crystal & symmetry & functional & result \\
\hline
rock-salt SnS & Fm-3m & DFT (LDA) & unit cell volume (8 atoms) 186.3 Å³; volume per atom 23.28 Å³ \\
FeNbSb & F-43m & HSEsol & unit cell volume 199.0 Å³; number of formula units Z 4; volume per atom 16.58 Å³ \\
Al$_{3}$CuBa & I4mm & DFT-r2SCAN & unit cell volume (10 atoms) 219.8 Å³; volume per atom 21.98 Å³ \\
HfFe2Al & Immm & DFT-PBEsol & unit cell volume (Z = 2) 105.4 Å³ \\
SnGa$_{3}$Cu$_{4}$Sr$_{2}$ & P-4m2 & DFT-r2SCAN & unit cell volume (Z = 1) 195.2 Å³; volume per atom 19.52 Å³ \\
ZrSe2S & P21/m & vdW-DF-cx & unit cell volume (8 atoms) 176.2 Å³; volume per atom 22.03 Å³ \\
IrAgNiCo & Pmm2 & r2SCAN+rVV10 & unit cell volume (4 atoms) 53.79 Å³; volume per atom 13.45 Å³ \\
alpha-quartz GeO$_{2}$ & P3$_{2}$21 & DFT-PBE & unit cell volume (9 atoms) 127.6 Å³ \\
Al$_{2}$GaAs$_{3}$ & P3m1 & DFT-PBEsol & unit cell volume 137.0 Å³; number of formula units Z 1 \\
AlScO3 & P3m1 & MACE-MPA-0+D3(BJ) (machine-learned potential) & unit cell volume 56.09 Å³; number of atoms in the cell 5; volume per atom 11.22 Å³ \\
CuPdAsO & P4/nmm & MACE-MPA-0 (machine-learned potential) & unit cell volume 137.1 Å³; number of atoms in the cell 8; volume per atom 17.14 Å³ \\
PbCsBr$_{3}$ & I4/mcm & DFT (LDA) & unit cell volume (20 atoms) 741.8 Å³ \\